Calculated properties

r2SCAN run on SrPdZn [Pnma] finished: C11 = 83.0 GPa, C12 = 38.6 GPa, C13 = 41.4 GPa, C22 = 96.2 GPa, C23 = 56.7 GPa, C33 = 82.0 GPa
HSE06 run on SrO [P63/mmc] finished: calculated Eg^dir = 4.95 eV [experiment: SrO (NaCl structure, Fm-3m): smallest direct gap = 5.79 eV (2 K, at X)]
HSE06+D3 run on sphalerite-type cadmium(II) telluride finished: calculated band-gap energy = 1.7 eV [experiment: band gap = 1.45 eV (cubic)]
r2SCAN run on AlAuCa [P-62m] finished: ε′(633 nm) = -3.5, imaginary part of the dielectric constant at a wavelength of 633 nm = 11
r2SCAN+U shifted to the HSE06 gap run on NiLi2O3 [C2/m] finished: refractive index in the long-wavelength limit = 2.53, optical permittivity ε_opt = 6.40, refractive index at a wavelength of 589 nm = 2.77, Δn(λ → ∞) = 0.229, birefringence Δn at 589 nm = 0.297, Abbe number = 7.8
r2SCAN run on A15 IrTi3 finished: highest magnetic moment on any atom = 0.34 μB, spontaneous magnetization = 0.07 T, magnitude of the spin polarisation P at the Fermi energy = 1 %, energetic preference for ferromagnetism over the lowest-lying alternative ordering = -4 meV per magnetic atom
r2SCAN+rVV10 run on R-3m RbSmO2(0001) on F-43m LiAlSi(100) finished: work of separation per unit area = 0.336 J/m^2, d_min (film–substrate) = 3.68 angstrom, interface dipole barrier = -3.19 eV
PET-OMat-S (machine-learned potential) run on NiCaBa [P21/m] finished: lowest zone-center optical phonon frequency (negative if imaginary) = 48.69 cm⁻¹
HSE06 run on SnGaBaH [P3m1] finished: calculated Eg^dir = 0.82 eV, calculated band-gap energy (incl. SOC) = 0.67 eV, calculated lowest direct bandgap including spin-orbit interaction = 0.67 eV
r2SCAN run on AmLaO4 [R-3m] finished: abs(m_spin) on Am (SOC) = 3.95 μB, net spin moment with SOC = 3.86 μB per formula unit
PBEsol run on MgZnS2 [I-42d] finished: cell volume per atom = 21 Å³/atom
r2SCAN+rVV10 and r2SCAN run on Tl2HgSnTe4 [I-42m] finished: directionally averaged high-frequency permittivity = 13.63
r2SCAN+rVV10, against HSE06's band edges run on BeGeAs2 [I-42d], interstitial H finished: EC − ED = 0.37 eV, acceptor level position above Ev = 0.91 eV, deepest defect transition level, from the nearer of the VBM and CBM = 0.37 eV, H⁺ interstitial formation energy at the valence band edge = 1.52 eV
r2SCAN run on YBaF6 [P-1] finished: electron DOS mass mde = 26 m0, effective density of states for electrons at T = 300 K = 3.4e+21 cm^-3, splitting between the lowest and second-lowest conduction bands = 0.01 eV, hole eff. mass = 20 m0, density-of-states mass md* for holes = 16 m0, Nv at 300 K = 1.6e+21 cm^-3
PET-OMat-S (machine-learned potential) run on Al6Ir4NbTa [I4/mmm] (remark: without LO-TO splitting) finished: top zone-centre optical mode = 405 cm⁻¹
PBEsol run on SnCuAg [P-6m2] (remark: without LO-TO splitting) finished: top zone-centre optical mode = 186 cm⁻¹
r2SCAN run on Fe6Ti5Zr [Cmmm] finished: 400–700 nm absorption cross section per volume of a sphere in water in the small-particle limit = 6.7 μm²/μm³, 700–1350 nm absorption cross section per volume of a sphere in water in the small-particle limit = 2.7 μm²/μm³
r2SCAN+rVV10 run on MnAc6Si2S14 [P3] finished: effective mass of electrons = 0.95 m0
r2SCAN run on Rb2Sn2Ge2O7 [P-3m1] finished: electric field gradient Vzz at Rb = 1.67 ×10²¹ V/m², ηQ(Rb) = 0.00, absolute value of the nuclear quadrupole coupling constant of rubidium = 5.40 MHz, Rb NQR frequency ν_NQR (highest line) = 2.70 MHz, electric field gradient Vzz at Sn = -24.5 ×10²¹ V/m², ηQ(Sn) = 0.00
PET-OMAD-S (machine-learned potential) run on InPtZr [P63/mmc] finished: Hill-averaged shear modulus GH = 35.99 GPa, VRH-averaged elastic modulus E = 99.52 GPa, c11 = 200.2 GPa, c12 = 150.7 GPa, c13 = 90.59 GPa, c33 = 214.1 GPa
r2SCAN+rVV10 shifted to the HSE06 gap run on Li3IBr2 [Cc] finished: direct absorption onset at α = 1 μm⁻¹ = 5.65 eV, calculated optical absorption onset relative to Eg = 0.11 eV, direct absorption onset at α = 10 μm⁻¹ = 6.32 eV, α at 589 nm (direct transitions only) = 0.00 per μm, ideal solar cell efficiency for a 0.5 μm thick absorber with direct absorption only = 0.0 %
r2SCAN run on RhScAs [P-62m] finished: CIELAB lightness L* = 72, CIELAB a* = 1, CIELAB b* = -2, CIELAB chroma C* = 2
PBEsol+SOC run on FeMnSe2 [P-4m2], -1.5% [001] uniaxial strain finished: total magnetic moment per atom = 0.9 μ_B/atom
DD-RSH-CAM run on BeHgS2 [I-42d], H in an interstitial position (remark: further charges may be stable) finished: (1+/1-) level relative to the valence band maximum = 2.61 eV, (1+/1-) level's depth below the conduction band minimum = 0.24 eV
HSE06 run on Y3TmLi4Te8 [R-3m] (remark: 4f levels left out) finished: calculated band-gap energy = 1.6 eV
HSE06 run on double perovskite NbGaCa2O6 finished: calculated Eg^dir = 5.49 eV, calculated band-gap energy (incl. SOC) = 5.35 eV
r2SCAN run on YNa2IO6 [P21/c] finished: VB1–VB2 splitting = 0.00 eV
r2SCAN+rVV10 run on CrCu2Se4 [I-42m] finished: exfoliation energy = 23.3 meV/Å², exfoliation energy = 96 meV atom⁻¹, monolayer ionization energy = 5.10 eV, electron affinity EEA of the free-standing monolayer = 4.83 eV
r2SCAN+U+rVV10 run on FeCs2I4 [P21/m] finished: calculated Eg^dir = 2.73 eV, calculated band-gap energy (incl. SOC) = 2.63 eV
r2SCAN run on Ba3C2N4 [Immm] finished: interband part of Im ε(ω) at a photon energy of 3 eV = 1.5, interband part of Im ε(ω) at a photon energy of 5 eV = 1.8
r2SCAN run on Pu2C3N6 [C2/m] finished: E_form = -0.8 eV per atom
r2SCAN run on ZnInON [Pca21] finished: C11 = 202 GPa, C12 = 120 GPa, C13 = 93.0 GPa, C22 = 217 GPa, C23 = 101 GPa, C33 = 198 GPa